triclinic C10H10Au2Cl2N2S2 (space group P-1) was studied in rVV10, where its bulk elastic modulus equals 14 GPa.

Within r²SCAN, monoclinic Sr7ZnIr16O48 (space group Cm) is found to have a bulk elastic modulus of 95 GPa.

hexagonal Ti6AgGe (space group P-6m2) was studied in PET-OMat-S (machine-learned potential), where its bulk elastic modulus equals 117 GPa.

Within r²SCAN, hexagonal SrCuSi (space group P-6m2) is found to have a bulk elastic modulus of 63 GPa.

Within r²SCAN, monoclinic Al2O3 (space group C2/m) is found to have a bulk elastic modulus of 143 GPa. Experimentally, Al2O3 (phase not stated) has a bulk modulus of 254 GPa (298 K, adiabatic).

Within r2SCAN+rVV10, cubic Ba2AuBi (space group Fm-3m) is found to have a bulk elastic modulus of 35 GPa.

Within r2SCAN+rVV10, triclinic CaS2O3·6H2O (space group P-1) is found to have a bulk elastic modulus of 34 GPa.

ScPd5Al (space group P4/mmm) was studied in r²SCAN, where its bulk elastic modulus equals 151 GPa.

Within r²SCAN, spinel Sn3N4 is found to have a bulk elastic modulus of 187 GPa. In the lab, it shows a bulk modulus of 149 GPa (γ, spinel, equation of state).

triclinic AuCuInGaTe3Se (space group P1) was studied in PBEsol, where its bulk elastic modulus equals 55 GPa.

Within r²SCAN, Co21Al2B6 (space group Fm-3m) is found to have a bulk elastic modulus of 236 GPa.

CuC5H6O4·H2O (space group P21/c) was studied in r2SCAN+U+rVV10, where its bulk elastic modulus equals 25 GPa.